Simulation summary

[r2SCAN] CsV3O8 (P21/m), at 600 K: cubic forces at classical thermal displacements percent of harmonic = 21, four phonon percent of heat carrying phonons scattering = 15, tunnelling percent of conductivity = 43
[r2SCAN] BaGe7P12 (No. 148), at 600 K: cubic forces at classical thermal displacements percent of harmonic = 22, four phonon percent of heat carrying phonons scattering = 15, tunnelling percent of conductivity = 10
[r2SCAN] PdAs2O6 (No. 162), at 300 K: cubic forces at classical thermal displacements percent of harmonic = 12, four phonon percent of heat carrying phonons scattering = 3, tunnelling percent of conductivity = 1
[r2SCAN] Ag2CoCr2S6 (No. 12), at 300 K: cubic forces at classical thermal displacements percent of harmonic = 18, four phonon percent of heat carrying phonons scattering = 16, tunnelling percent of conductivity = 2
[r2SCAN] CaWO4 (I41/a), at 600 K: cubic forces at classical thermal displacements percent of harmonic = 20, four phonon percent of heat carrying phonons scattering = 10, tunnelling percent of conductivity = 29
[r2SCAN] BaSb2B2O7 (No. 155), at 300 K: cubic forces at classical thermal displacements percent of harmonic = 14
[r2SCAN] MgS2 (No. 205), at 300 K: cubic forces at classical thermal displacements percent of harmonic = 18, four phonon percent of heat carrying phonons scattering = 8, tunnelling percent of conductivity = 3
[r2SCAN] orthorhombic perovskite LaScO3, at 600 K: cubic forces at classical thermal displacements percent of harmonic = 19, four phonon percent of heat carrying phonons scattering = 14, tunnelling percent of conductivity = 23
[r2SCAN] Ba2ScSbO6 (No. 225), at 300 K: cubic forces at classical thermal displacements percent of harmonic = 14, four phonon percent of heat carrying phonons scattering = 7, tunnelling percent of conductivity = 3
[r2SCAN] La2AgGaS5 (Cmc21), at 300 K: cubic forces at classical thermal displacements percent of harmonic = 19, four phonon percent of heat carrying phonons scattering = 18, tunnelling percent of conductivity = 22
[r2SCAN] Ca3AlP3 (No. 64), at 300 K: cubic forces at classical thermal displacements percent of harmonic = 18, four phonon percent of heat carrying phonons scattering = 7, tunnelling percent of conductivity = 13
[r²SCAN+rVV10] CsP7 (Pbcm), at 300 K: cubic forces at classical thermal displacements percent of harmonic = 17, four phonon percent of heat carrying phonons scattering = 21, tunnelling percent of conductivity = 10